- YPdPt4 (space group F-43m): Eliashberg theory (on r2SCAN's linear response, with PBEsol's spin-orbit correction) λ × mean-squared phonon energy from r2SCAN (SOC correction included, if any) 56 meV², Allen-Dynes logarithmic average frequency ωln (r2SCAN, any SOC correction included) 8.9 meV